Computed values

LaIrIn4Ga in P4/mmm; r2SCAN; Bader partial charge averaged over La sites: 1.27 e; Bader partial charge averaged over Ir sites: -1.38 e; Bader partial charge averaged over In sites: 0.17 e; Bader partial charge averaged over Ga sites: -0.58 e
Y8As3NSe4 in R-3m, no. 166; r2SCAN; Bader partial charge averaged over Y sites: 1.77 e; Bader partial charge averaged over As sites: -1.98 e; Bader partial charge averaged over N sites: -2.08 e; Bader partial charge averaged over Se sites: -1.53 e
C6H18I6N2Pb in P21/c, no. 14; r²SCAN+rVV10; Bader partial charge averaged over N sites: -1.12 e; Bader partial charge averaged over H sites: 0.19 e; Bader partial charge averaged over Pb sites: 1.01 e; Bader partial charge averaged over C sites: 0.04 e; Bader partial charge averaged over I sites: -0.41 e
barium europium iron oxide (BaEuFe2O5) in P4/mmm, no. 123; r²SCAN+U; Bader partial charge averaged over Ba sites: 1.56 e; Bader partial charge averaged over Eu sites: 1.88 e; Bader partial charge averaged over Fe sites: 1.67 e; Bader partial charge averaged over O sites: -1.36 e
VP in Pnma; r2SCAN; Bader partial charge averaged over V sites: 1.14 e; Bader partial charge averaged over P sites: -1.14 e
niobium tin arsenide (Nb12Sn3As) in Pmmm, no. 47; r2SCAN; Bader partial charge averaged over Nb sites: 0.35 e; Bader partial charge averaged over Sn sites: -0.98 e; Bader partial charge averaged over As sites: -1.27 e
Sr6PN2 in R-3; r²SCAN+rVV10; Bader partial charge averaged over Sr sites: 1.22 e; Bader partial charge averaged over P sites: -2.29 e; Bader partial charge averaged over N sites: -2.05 e
Pd4Pt5Ag2 intermetallic in C2/m, no. 12; r2SCAN; Bader partial charge averaged over Pd sites: 0.03 e; Bader partial charge averaged over Pt sites: -0.11 e; Bader partial charge averaged over Ag sites: 0.22 e
barium iridium boride (BaIr4B4) in P42/n, no. 86; r2SCAN; Bader partial charge averaged over Ba sites: 1.29 e; Bader partial charge averaged over Ir sites: -0.48 e; Bader partial charge averaged over B sites: 0.16 e
zirconium hydride (Zr5H8) in I4/m, no. 87; r2SCAN; Bader partial charge averaged over Zr sites: 1.35 e; Bader partial charge averaged over H sites: -0.81 e
MgTeO4 in P21/c; r2SCAN; Bader partial charge averaged over Mg sites: 1.78 e; Bader partial charge averaged over Te sites: 3.46 e; Bader partial charge averaged over O sites: -1.31 e
Mn2Pd5Au5 in C2/m; r2SCAN; Bader partial charge averaged over Mn sites: 1.06 e; Bader partial charge averaged over Pd sites: -0.11 e; Bader partial charge averaged over Au sites: -0.31 e